Simulation summary

Crystal & Space group & Functional & Remark & Result \\
\hline
MgAg₅Ca & I4̄m2, No. 119 & PET-OMAD-S (machine-learned potential) & - & lowest q = 0 optical phonon frequency ν_opt (minus sign if imaginary) 62.53 cm^-1 \\
amorphous Si88Zr12 oxynitride with 78% N & - & r2SCAN+rVV10 & a learned potential made the glass & phonon heat capacity Cv(100 K) in the harmonic approximation 0.169 J g⁻¹ K⁻¹; phonon heat capacity Cv(150 K) in the harmonic approximation 0.303 J g⁻¹ K⁻¹; phonon heat capacity Cv(200 K) in the harmonic approximation 0.426 J g⁻¹ K⁻¹; phonon heat capacity Cv(250 K) in the harmonic approximation 0.533 J g⁻¹ K⁻¹; phonon heat capacity Cv(300 K) in the harmonic approximation 0.623 J g⁻¹ K⁻¹; phonon heat capacity Cv(400 K) in the harmonic approximation 0.756 J g⁻¹ K⁻¹ \\
Ga₂AuPd₈ & Immm, No. 71 & r²SCAN & - & formation energy -0.37 eV atom⁻¹ \\
Fr2Mg2Po3 & C2/m & r2SCAN+rVV10 & - & m*h,b 0.45 m0; effective mass of holes in a direction inclined at 18° to [101] 5.0 m0; effective mass of holes in a direction inclined at 12° to [101̄] 8.3 m0 \\
MoZnCa₂O₆ & P2₁/c, No. 14 & r²SCAN & - & average electron effective mass 2.90 m0 \\
Cu₃PdSr₄ & Pmm2, No. 25 & r²SCAN & - & formation energy -0.20 eV atom⁻¹ \\
GaZn₂PdMg & Cmcm, No. 63 & r²SCAN & - & ε″ (interband, 0.5 eV) 41; ε″ (interband, 0.75 eV) 37; ε″ (interband, 1 eV) 38; ε″ (interband, 1.25 eV) 36; ε″ (interband, 1.5 eV) 25; ε″ (interband, 2 eV) 26 \\
CuYS₂ & P3m1, No. 156 & r²SCAN & - & E_above_hull 5 meV/atom; cohesion energy 5.08 eV atom⁻¹; mass density 4.44 g/cm3 \\